First-principles data

Calculations on the (111) face of orthorhombic BiSbCl8 (Pnma) with r²SCAN+rVV10 yield a surface energy of 0.17 J/m2.

Calculations on MgS (F-43m) with Meep, on r²SCAN with the gap of HSE06 yield a wire grid's extinction ratio at 365 nm of 0.0 dB and a wire grid's transmittance at 365 nm of 96 %.

With GFN1-xTB (tight binding), we obtain for tetragonal B7N5Sb2 (I-4m2) a density of states within about 0.4 eV of the Fermi level of 0.178 states/eV per atom.

Calculations on the (0001) face of trigonal Fe-Co compound Fe5Co (P-3m1) (top layer Fe, then Fe and Fe and, on the other side, top layer Fe, then Co) with DFT-r2SCAN yield a mean surface energy of 2.70 J/m² and a mean tensile surface stress averaged over directions of 1.4 N/m.

Calculations on Mg3Sc6Hf2Te16 (P-3m1) with r²SCAN+rVV10 yield a bulk modulus of 34 GPa.

With DFT-HSE06, we obtain for monoclinic sodium gold chloride (NaAuCl6) (C2/m) a calculated band gap of 3.05 eV.

With DFT-r2SCAN, we obtain for tetragonal rubidium actinium fluoride (RbAcF4) (P4/mmm) a field gradient Vzz (F) of 1.63 ×10²¹ V/m² and a field gradient's asymmetry (F) of 0.85.

With DFT-HSE06, we obtain for K2TbYSe4 (P2/m) (remark: 4f levels left out) a calculated band gap of 2.72 eV.

Calculations on orthorhombic tungsten oxide (WO3) (P2_12_12_1) with DFT-r2SCAN yield a bulk over shear modulus of 0.83, a longitudinal sound speed of 3.92 km/s, a transverse sound speed of 2.66 km/s, a mean sound speed of 2.90 km/s, a Debye temperature of 365 K and a minimum lattice thermal conductivity of 0.92 W/(m K). Experiment gives WO3 (phase not stated) a Debye temperature of 380 K (1 to 55 K, calorimetric, heat capacity).

Calculations on MoO2(OH)2·H2O (Pc) with DFT-HSE06 yield a calculated band gap of 3.94 eV.

With DFT-r2SCAN, we obtain for L12 TiAl3 (+1% biaxial strain in the (001) plane) a lowest optical phonon at the zone centre (negative if imaginary) of 260.7 cm⁻¹.

Calculations on a neutral vacant As site (site 1 of 2) in rhombohedral Y8GeAs4S3 (R-3m) (32-atom cell) with DFT-r2SCAN yield a mean outward shift of the defect site's first shell of neighbours of 0.029 Å and a largest shift of a host atom of 0.031 Å.